According to r2SCAN+rVV10 shifted to the HSE06 gap, CuSb$_2$Xe$_2$F$_{16}$ (P2$_1$/c, No. 14) has a refractive index at 589 nm (at 5° from a) of 1.42, a refractive index at 589 nm (along b) of 1.51 and a refractive index at 589 nm (nearly perpendicular to the ab plane) of 1.59.

At the r2SCAN shifted to the HSE06 gap level, Na4Zr2Si3O12 (R-3c) shows a refractive index at 589 nm (across c) of 1.71 and a refractive index at 589 nm (along c) of 1.68. Experimentally, Na4Zr2Si3O12 (R-3c) has a refractive index of 1.715 (hexagonal, at 589 nm, in the basal plane) and a refractive index of 1.692 (hexagonal, at 589 nm, along c).

At the r2SCAN shifted to the HSE06 gap level, LuOF (P21/c) shows a refractive index at 589 nm (perpendicular to the bc plane) of 1.74, a refractive index at 589 nm (along c) of 1.80 and a refractive index at 589 nm (along b) of 1.81.

At the r2SCAN+rVV10 shifted to the HSE06 gap level, SmCsTe$_2$ (R$\bar{3}$m, No. 166) shows a refractive index at 589 nm (across c) of 2.86 and a refractive index at 589 nm (along c) of 2.62.